First-principles data

* triclinic Pb₅Ti₅O₁₄ [P1, no. 1], C at the O position (CO), site 1a at 0.42 0.78 0.89, in the growth that favours it most: r2SCAN with HSE06 band edges (remark: further charges may be stable) energy of formation for net charge 0 with the electron chemical potential at the VBM 3.23 eV, energy of formation for net charge -2 with the electron chemical potential at the VBM 4.38 eV
* Pb2TiVO6 [I4mm]: r2SCAN+U electric field gradient Vzz at V 10.6 ×10²¹ V/m², electric field gradient asymmetry η at the vanadium nucleus 0.00, magnitude of the V quadrupole coupling constant 13.4 MHz, highest pure quadrupole resonance frequency of vanadium 2.87 MHz